DFT results

A substitutional As impurity at the Se site (AsSe) in Mg₂P₂Se₆ in R3̄ (optimal growth conditions for forming the defect) was studied in r2SCAN+rVV10 with HSE06 band edges, where its E_f(q = +2, E_F = E_VBM) equals 1.28 eV, its E_f(q = +1, E_F = E_VBM) equals 1.13 eV, its E_f(q = 0, E_F = E_VBM) equals 1.54 eV and its E_f(q = -1, E_F = E_VBM) equals 2.74 eV.

Within r2SCAN+rVV10 with HSE06 band edges, a substitutional In impurity at the Cd site (InCd) in ordered CdTe₀.₅Se₀.₂₅S₀.₂₅ in I4̄2m (optimal growth conditions for forming the defect) is found to have an E_f(q = +1, E_F = E_VBM) of -0.94 eV, an E_f(q = 0, E_F = E_VBM) of 0.43 eV and an E_f(q = -1, E_F = E_VBM) of 2.50 eV.

Within r2SCAN+rVV10 with HSE06 band edges, Hf vacancy in Hf2TeS6 in C2/m (in the growth that favours it most) is found to have an E_f(q = -3, E_F = E_VBM) of 5.15 eV and an E_f(q = -4, E_F = E_VBM) of 5.78 eV.

Within r2SCAN+rVV10 with HSE06 band edges, a substitutional Sn impurity at the Bi site (SnBi) in BiAgCa in P6₃mc (optimal growth conditions for forming the defect) (remark: Its formation energy is below zero at every Fermi level, so either the crystal takes up this defect in bulk, or a competing phase that would limit it isn't listed) is found to have an E_f(q = 0, E_F = E_VBM) of -0.24 eV and an E_f(q = -1, E_F = E_VBM) of -0.24 eV.

Within r2SCAN with HSE06 band edges, Zr on Pd's site in Bi2PdZrO6 in C2 (in the growth that favours it most) (remark: further charges may be stable) is found to have an E_f(q = +2, E_F = E_VBM) of -0.83 eV and an E_f(q = +1, E_F = E_VBM) of 0.93 eV.

A substitutional Al impurity at the Ti site (AlTi) in ZnTiB₂O₆ in P2₁/c (optimal growth conditions for forming the defect) was studied in r2SCAN with HSE06 band edges (remark: further charges may be stable), where its E_f(q = -1, E_F = E_VBM) equals 2.51 eV.

Within r2SCAN with HSE06 band edges, Pm on Y's site in Y4Ti3GeO14 in R-3m (site 3a at 0 0 0, in the growth that favours it most) is found to have an E_f(q = 0, E_F = E_VBM) of -0.02 eV.

A F-on-N antisite (FN) in YCN₂F in P2₁/m (2e (0.14, 0.25, 0.88), μ_i from equilibrium with the host's decomposition phases) was studied in r2SCAN with HSE06 band edges (remark: further charges may be stable), where its E_f(q = +2, E_F = E_VBM) equals 0.27 eV, its E_f(q = +1, E_F = E_VBM) equals 2.02 eV and its E_f(q = 0, E_F = E_VBM) equals 1.92 eV.

Within r2SCAN with HSE06 band edges, interstitial H in Ba3SiO5 in I4/mcm (in the growth that favours it most) is found to have an E_f(q = +1, E_F = E_VBM) of -1.40 eV and an E_f(q = -1, E_F = E_VBM) of 5.54 eV.

Within r2SCAN with HSE06 band edges, Al on Si's site in MgGa2SiN4 in I-42m (in the growth that favours it most) is found to have an E_f(q = 0, E_F = E_VBM) of 2.02 eV and an E_f(q = -1, E_F = E_VBM) of 2.90 eV.

Within r2SCAN with HSE06 band edges, Se vacancy in PdSe in P42/mbc (site 8g at 0.4 0.9 0.25, in the growth that favours it most) (remark: further charges may be stable) is found to have an E_f(q = +2, E_F = E_VBM) of 2.08 eV and an E_f(q = 0, E_F = E_VBM) of 2.08 eV.

Within r2SCAN with HSE06 band edges, N on Se's site in wurtzite ZnSe in P63mc (in the growth that favours it most) is found to have an E_f(q = +1, E_F = E_VBM) of 3.26 eV, an E_f(q = 0, E_F = E_VBM) of 2.79 eV and an E_f(q = -1, E_F = E_VBM) of 2.90 eV.

Within r2SCAN with HSE06 band edges, a substitutional La impurity at the Sr site (LaSr) in MgSr₂TeO₆ in C2/m (optimal growth conditions for forming the defect) (remark: further charges may be stable) is found to have an E_f(q = +1, E_F = E_VBM) of -2.85 eV and an E_f(q = -1, E_F = E_VBM) of 5.91 eV.

Within r2SCAN with HSE06 band edges, a substitutional In impurity at the Al site (InAl) in sapphire (Al₂O₃) (optimal growth conditions for forming the defect) is found to have an E_f(q = 0, E_F = E_VBM) of 1.56 eV, an E_f(q = -1, E_F = E_VBM) of 9.09 eV and an E_f(q = -2, E_F = E_VBM) of 16.63 eV.

A H interstitial (Hᵢ) in ScSiTe₃ in P3̄1m (optimal growth conditions for forming the defect) was studied in r2SCAN+rVV10 with HSE06 band edges, where its E_f(q = +1, E_F = E_VBM) equals 0.97 eV and its E_f(q = -1, E_F = E_VBM) equals 2.33 eV.

A Ga monovacancy (VGa) in TaGaSrO₅ in C2/c (optimal growth conditions for forming the defect) was studied in r2SCAN with HSE06 band edges (remark: further charges may be stable), where its E_f(q = +3, E_F = E_VBM) equals 0.07 eV, its E_f(q = +2, E_F = E_VBM) equals 1.39 eV, its E_f(q = +1, E_F = E_VBM) equals 3.17 eV, its E_f(q = 0, E_F = E_VBM) equals 4.99 eV, its E_f(q = -1, E_F = E_VBM) equals 6.85 eV and its E_f(q = -2, E_F = E_VBM) equals 8.52 eV.